{"formula": "Zr₂Nb", "sg": "#129", "xc": "PET-OMat-S (machine-learned potential)", "unit cell volume [Å³]": 130.0, "number of formula units Z": 2}
{"formula": "Rb₂PdC₂", "sg": "#164", "xc": "PET-OMat-S (machine-learned potential)", "unit cell volume (5 atoms) [Å³]": 136.8, "volume per atom [Å³]": 27.35}
{"formula": "thallous perrhenate", "sg": "#36", "xc": "r2SCAN", "unit cell volume [Å³]": 1788, "number of formula units Z": 16}
{"formula": "SrNi₂As₂", "sg": "#139", "xc": "BEEF-vdW", "unit cell volume (10 atoms) [Å³]": 185.8}
{"formula": "Ti₂NAs", "sg": "#160", "xc": "PBEsol", "unit cell volume (hexagonal axes, Z = 3) [Å³]": 150.1}
{"formula": "hcp lutecium", "xc": "PBE", "unit cell volume [Å³]": 58.39, "number of atoms in the cell": 2}
{"formula": "Zn₂Hg₂SeTe₃", "sg": "#156", "xc": "WC", "unit cell volume (8 atoms) [Å³]": 238.1}
{"formula": "NaSr2OsO6", "sg": "P-1", "xc": "r2SCAN", "unit cell volume (10 atoms) [Å³]": 132.7}
{"formula": "HSF", "sg": "#19", "xc": "PET-OMat-S+D3(BJ) (machine-learned potential)", "unit cell volume [Å³]": 146.8, "number of formula units Z": 4}
{"formula": "TaNbC₂", "sg": "#156", "xc": "PBEsol", "unit cell volume (12 atoms) [Å³]": 131.8}
{"formula": "In2PSb", "sg": "P-4m2", "xc": "PBE", "unit cell volume [Å³]": 124.9, "number of formula units Z": 1}
{"formula": "In₆Se₇", "sg": "#11", "xc": "PBEsol", "unit cell volume [Å³]": 657.7, "number of atoms in the cell": 26, "volume per atom [Å³]": 25.29}
{"formula": "zinc-blende aluminium antimonide", "xc": "MACE-MPA-0 (machine-learned potential)", "unit cell volume [Å³]": 239.3, "number of formula units Z": 4, "volume per atom [Å³]": 29.91}
{"formula": "HfMn₃Rh₄", "sg": "#123", "xc": "r2SCAN", "unit cell volume (Z = 1) [Å³]": 118.5}
{"formula": "MnFeS₂", "sg": "#33", "xc": "r2SCAN", "unit cell volume [Å³]": 323.0, "number of formula units Z": 4, "volume per atom [Å³]": 20.19}
{"formula": "Pd₅Sn", "sg": "#155", "xc": "PBEsol", "unit cell volume (hexagonal axes, 18 atoms) [Å³]": 275.2, "volume per atom [Å³]": 15.29}
{"formula": "Bi₂GaSnTe₆", "sg": "#11", "xc": "r2SCAN+rVV10", "unit cell volume (Z = 8) [Å³]": 2667}
{"formula": "Na₂ZnH₂Te", "sg": "#59", "xc": "r2SCAN+rVV10", "unit cell volume [Å³]": 231.1, "number of formula units Z": 2}
{"formula": "HfSnS₄", "sg": "#12", "xc": "rev-vdW-DF2", "unit cell volume [Å³]": 272.9, "number of formula units Z": 2}
{"formula": "Y₂Ru₂Ga", "sg": "#71", "xc": "SevenNet-0 (machine-learned potential)", "unit cell volume [Å³]": 205.1, "number of atoms in the cell": 10}
{"formula": "AlSi₆P", "sg": "#160", "xc": "r2SCAN", "unit cell volume (hexagonal axes, 24 atoms) [Å³]": 489.6, "volume per atom [Å³]": 20.40}
{"formula": "Pt₃ZnGa₂", "sg": "#123", "xc": "HSE12s", "unit cell volume (6 atoms) [Å³]": 87.60, "volume per atom [Å³]": 14.60}
{"formula": "CdAl₂HfO₆", "sg": "#164", "xc": "LDA", "unit cell volume (10 atoms) [Å³]": 108.7}
{"formula": "Pt₇Cu", "sg": "#225", "xc": "PBEsol", "unit cell volume [Å³]": 467.2, "number of formula units Z": 4}
{"formula": "Cs₂Tl₅SbF₁₀", "sg": "#99", "xc": "r2SCAN+rVV10", "unit cell volume (18 atoms) [Å³]": 394.2, "volume per atom [Å³]": 21.90}
{"formula": "Ti₃MoCoAl₅", "sg": "#99", "xc": "r2SCAN", "unit cell volume [Å³]": 148.6, "number of atoms in the cell": 10}
{"formula": "NdRhIn₂", "sg": "#63", "xc": "r2SCAN+rVV10", "unit cell volume (16 atoms) [Å³]": 355.7}
{"formula": "Pb₂CdO₂Br₂", "sg": "#12", "xc": "r2SCAN+rVV10", "unit cell volume [Å³]": 319.9, "number of formula units Z": 2}
{"formula": "layered double perovskite BaSmCo₂O₆", "xc": "r2SCAN", "unit cell volume [Å³]": 112.6, "number of formula units Z": 1}
{"formula": "Ni₄SiGe", "sg": "#187", "xc": "PBEsol", "unit cell volume [Å³]": 66.07, "number of formula units Z": 1, "volume per atom [Å³]": 11.01}
{"formula": "Zr₂SnO₆", "sg": "#60", "xc": "r2SCAN+rVV10", "unit cell volume (36 atoms) [Å³]": 438.1, "volume per atom [Å³]": 12.17}
{"formula": "RbK₂TbV₂O₈", "sg": "#164", "xc": "r2SCAN+rVV10", "unit cell volume [Å³]": 230.0, "number of atoms in the cell": 14}